- barium tetragermanate-type BaSi4O9 (P321): r2SCAN meta-GGA conduction-band density-of-states effective mass 0.70 m₀, electron effective density of states (Nc) at room temperature 1.5e+19 cm^-3, energy separation to the next conduction band 0.31 eV, effective mass (holes) 2.6 m₀, valence-band density-of-states effective mass 3.6 m₀, NV (300 K) 1.7e+20 cm^-3
- Si(110) with a MoNi3 overlayer: r2SCAN meta-GGA interfacial energy -0.31 J/m^2
- SrCaCu2As2 (P-3m1): r2SCAN meta-GGA rate of change of the band gap with pressure -2.3 meV/GPa, calculated band-gap deformation potential dE_g/d ln V 0.15 eV, calculated V(∂Eg^dir/∂V) -4.77 eV, bulk modulus under hydrostatic loading 64.5 GPa
- Sc3Hf2Al3 (Immm): r2SCAN meta-GGA reflectance at 450 nm 56 %, reflectance at 550 nm 58 %, reflectance at 633 nm 56 %, reflectance at 650 nm 56 %
- BaPdPtSn2 (P4/nmm): r2SCAN meta-GGA Drude plasma frequency 4.02 eV, vF,rms 5.40 ×10⁵ m/s, ρλ 18.0 ×10⁻¹⁶ Ω m², plasma frequency along the direction where it is lowest 2.95 eV, Drude plasma energy (maximum over directions) 4.46 eV, resistivity scaling figure of merit ρλ for the best axis 14.2 ×10⁻¹⁶ Ω m²
- UNiAl (P-62m), (10-10) surface, ending in UNiAl over Al: r2SCAN meta-GGA work function Φ 3.19 eV
- TaNb2Ge2 (P4/mbm), (100)-oriented surface, 6.8 Å thick film: r2SCAN meta-GGA specific surface energy 2.29 J/m^2
- α-MoO3 (Pnma), H in an interstitial position: HSE06 hybrid DFT (remark: further charges may be stable) E_ZPL (hole capture, initial charge 0) 2.48 eV, structural relaxation energy after a defect of charge 0 captures a hole 0.58 eV, average phonon energy for hole capture in charge state 0 86 meV, Huang–Rhys factor S (lower bound, hole capture, q = 0) 6.8, ΔEb (classical, nonradiative hole capture, q = 0) 1.54 eV, PL band maximum ħω_max for radiative capture of a VBM hole in charge state 0 1.90 eV
- Mn6O5F7 (P1): r²SCAN+U shortest Mn–O distance 1.82 angstrom, shortest Mn–F distance 1.96 angstrom
- AgSb(SO4)2 (R-3), electron transport: r²SCAN with spin–orbit coupling Seebeck coefficient at room temperature and a carrier concentration of 1e+18 cm⁻³ -449 uV/K, Seebeck coefficient at room temperature and a carrier concentration of 1e+19 cm⁻³ -256 uV/K, Seebeck coefficient at room temperature and a carrier concentration of 1e+20 cm⁻³ -95 uV/K, Seebeck coefficient at room temperature and a carrier concentration of 1e+21 cm⁻³ -27 uV/K
- Tl4TiO4 (I-4): DD-r²SCANH with spin-orbit coupling energy by which the lowest direct gap exceeds the band gap with the DD-r2SCANH functional 0.06 eV
- 15R-SiC (R3m), Al on Si's site, site 3a at 0 0 0.53, in the growth that favours it most: r²SCAN with HSE06 band edges (remark: further charges may be stable) defect formation energy at the valence band maximum (q = -1) 2.16 eV
- CaAl2SiO6 (C2/c): r2SCAN meta-GGA rigidity modulus 33.0 GPa, elastic modulus 83.8 GPa, Poisson's ratio ν 0.27, density 2.68 g/cm³, bulk modulus under hydrostatic loading 55.1 GPa, elastic anisotropy (universal index) 3.2 [lab value: density 3.435 g/cm³ (diopside type, 298 K, X-ray)]
- MgHgSn2As4 (I-4), O-on-As substitution, defect formation energy minimized over growth conditions: r²SCAN+rVV10 with HSE06 band edges defect formation energy at the valence band maximum (q = +1) 2.46 eV, defect formation energy at the valence band maximum (q = 0) 2.91 eV, defect formation energy at the valence band maximum (q = -1) 3.84 eV
- Au3Ag2In2 (P-1), (001)-oriented surface, 6.6 Å thick film: GGA-PBEsol specific surface energy 0.93 J/m^2
- Li2YNpS4 (P2/m): r2SCAN meta-GGA magnetic moment 0.00 μB per atom